First-principles data

formula & space group & method & result \\
\hline
Ca$_3$Hf$_2$TiAs$_6$ & #12 & DFT-r2SCAN & average Bader charge of Ca 1.41 e; average Bader charge of Hf 1.88 e; average Bader charge of Ti 1.60 e; average Bader charge of As -1.60 e \\
Fe$_5$P$_6$TeO$_{24}$ & #1 & r²SCAN+U & average Bader charge of Fe 1.88 e; average Bader charge of P 3.89 e; average Bader charge of Te 2.88 e; average Bader charge of O -1.49 e \\
AgRuF$_5$ & #15 & DFT-r2SCAN & average Bader charge of Ag 0.90 e; average Bader charge of Ru 2.19 e; average Bader charge of F -0.62 e \\
Li7AuN2 & #65 & DFT-r2SCAN & average Bader charge of Li 0.85 e; average Bader charge of Au -1.24 e; average Bader charge of N -2.37 e \\
V$_5$Ru$_6$Zn & #71 & DFT-r2SCAN & average Bader charge of V 1.14 e; average Bader charge of Ru -0.99 e; average Bader charge of Zn 0.23 e \\
Ca$_4$NpN$_4$ & #12 & DFT-r2SCAN & average Bader charge of Ca 1.35 e; average Bader charge of Np 2.21 e; average Bader charge of N -1.74 e \\
Sr2Mg(BO3)2 & C2/m & DFT-r2SCAN & average Bader charge of Sr 1.63 e; average Bader charge of Mg 1.77 e; average Bader charge of B 2.39 e; average Bader charge of O -1.64 e \\
SrAs$_2$O$_6$ & #193 & DFT-r2SCAN & average Bader charge of Sr 1.71 e; average Bader charge of As 2.87 e; average Bader charge of O -1.24 e \\
BaPtCuBi$_2$ & #11 & r²SCAN+rVV10 & average Bader charge of Ba 1.29 e; average Bader charge of Pt -1.09 e; average Bader charge of Cu -0.14 e; average Bader charge of Bi -0.03 e \\
La$_8$As$_3$Se$_4$ & #12 & r²SCAN+rVV10 & average Bader charge of La 1.46 e; average Bader charge of As -1.82 e; average Bader charge of Se -1.49 e \\
PtCrTiO$_6$ & #102 & DFT-r2SCAN & average Bader charge of Pt 1.76 e; average Bader charge of Cr 2.07 e; average Bader charge of Ti 2.37 e; average Bader charge of O -1.03 e \\
ordered Ta$_2$Se$_{0.5}$S$_{0.5}$ & #99 & r²SCAN+rVV10 & average Bader charge of Ta 0.54 e; average Bader charge of Se -0.96 e; average Bader charge of S -1.19 e \\
C$_4$H$_4$ClN$_3$ & #14 & r²SCAN+rVV10 & average Bader charge of C 0.76 e; average Bader charge of H 0.29 e; average Bader charge of N -1.31 e; average Bader charge of Cl -0.26 e \\
PrPtSn & #62 & DFT-r2SCAN & average Bader charge of Pr 1.58 e; average Bader charge of Pt -1.60 e; average Bader charge of Sn 0.02 e \\
Zr$_4$Co$_3$Rh & #166 & DFT-r2SCAN & average Bader charge of Zr 1.41 e; average Bader charge of Co -1.23 e; average Bader charge of Rh -1.95 e \\
TiNb3Ru4 & P4/mmm & DFT-r2SCAN & average Bader charge of Ti 1.45 e; average Bader charge of Nb 1.13 e; average Bader charge of Ru -1.21 e \\
Sb3Te & Pmm2 & r²SCAN+rVV10 & average Bader charge of Sb 0.10 e; average Bader charge of Te -0.29 e \\
LaCu3 & Pnma & DFT-r2SCAN & average Bader charge of La 1.37 e; average Bader charge of Cu -0.46 e \\
Mn$_5$PdPt$_6$ & #71 & DFT-r2SCAN & average Bader charge of Mn 0.98 e; average Bader charge of Pd -0.18 e; average Bader charge of Pt -0.79 e \\
BaBe$_2$H$_6$ & #15 & DFT-r2SCAN & average Bader charge of Ba 1.54 e; average Bader charge of Be 1.64 e; average Bader charge of H -0.80 e \\
NH4HCO2 & Pc & r²SCAN+rVV10 & average Bader charge of C 1.70 e; average Bader charge of H 0.42 e; average Bader charge of O -1.28 e; average Bader charge of N -1.23 e \\
La$_2$YMg$_2$ & #65 & DFT-r2SCAN & average Bader charge of La 0.26 e; average Bader charge of Y 0.97 e; average Bader charge of Mg -0.75 e \\
BaPtF$_6$ (barium hexafluoroplatinate) & #166 & DFT-r2SCAN & average Bader charge of Ba 1.79 e; average Bader charge of Pt 2.03 e; average Bader charge of F -0.64 e \\
Mg$_4$BiSbN & #63 & DFT-r2SCAN & average Bader charge of Mg 1.63 e; average Bader charge of Bi -1.92 e; average Bader charge of Sb -2.05 e; average Bader charge of N -2.54 e \\